Computed values

According to r2SCAN+rVV10 with HSE06 band edges, cubic ScPt(110) on top of tetragonal Zr3GeO8(101) (remark: this method failed a lab check: a barrier's change between two metals on one substrate) has an electron barrier of 1.19 eV and a hole barrier of 4.53 eV.
At the r²SCAN level, D019 Mg3Sn (temp. 300 K) shows a frequency below which heat is carried (50%) of 62 cm-1 and a frequency below which heat is carried (90%) of 190 cm-1.
According to HSE06, a (110)-oriented surface of Mg-La-Ag compound Mg2La3Ag (#123) (11.0 Å thick layer) has a work function of 3.02 eV.
At the r²SCAN level, the Ni-Pt compound Ni3Pt2 (#6) shows an elastic constant (C46) of -29.0 GPa.
At the SevenNet-0 (machine-learned potential) level, the lanthanum copper oxide LaCuO2 (#194) shows a lowest optical phonon at the zone centre (negative if imaginary) of 32.98 cm⁻¹.
According to r2SCAN+rVV10, Fm-3m Ag(111) on Cmce P(010) has a shortest distance across of 2.65 Å and an interface dipole of -0.0640 eV.
According to GGA-PBEsol, the Mg-In compound Mg2In (#71) has a bulk modulus of 44 GPa.
At the r²SCAN level, RbUBS4 (#11) shows an energy above hull of 0.0 meV/atom, a cohesive energy of 4.82 eV/atom, a density of 4.68 g/cm³ and a formation energy with spin-orbit coupling of -1.362 eV/atom.
According to r²SCAN, TlInPBi (#9) has a density of 7.128 g/cm³, a mean distance to the nearest neighbour of 2.681 Å, a lattice constant a of 9.086 Å, a lattice constant b of 9.078 Å, a lattice constant c of 7.764 Å and a β of the conventional cell of 125.5 °.
At the r2SCAN+rVV10 level, amorphous Se0.39Si0.32Ge0.29 (remark: a learned potential made the glass) shows a harmonic heat capacity (100 K) of 0.227 J/(g K), a harmonic heat capacity (150 K) of 0.291 J/(g K), a harmonic heat capacity (200 K) of 0.329 J/(g K), a harmonic heat capacity (250 K) of 0.353 J/(g K), a harmonic heat capacity (300 K) of 0.368 J/(g K) and a harmonic heat capacity (400 K) of 0.385 J/(g K).
According to GGA-PBEsol, PbHg3TeSe3 (#8) (keeping the CdHg3TeSe3 lattice) has a lowest optical phonon at the zone centre (negative if imaginary) of 23.54 cm⁻¹.
At the r²SCAN level, SiGe7 (P-4m2) (+1.5% uniaxial strain along [001]) shows a lattice constant a of 3.974 Å, a lattice constant c of 11.43 Å, a density of 4.933 g/cm³, a mean distance to the nearest neighbour of 2.442 Å, a shortest distance from Ge to its first shell of neighbours of 2.421 Å and a longest distance from Ge to its first shell of neighbours of 2.459 Å.